First-principles data

crystal & space group & case & theory & remark & μ$_{e}$ ∥ c in a uniaxial crystal [cm²/(V s)] \\
\hline
KPrCdZnS$_{4}$ & P3m1 & carriers: electrons & PBEsol, with HSE06's band energies & not converged & 21 \\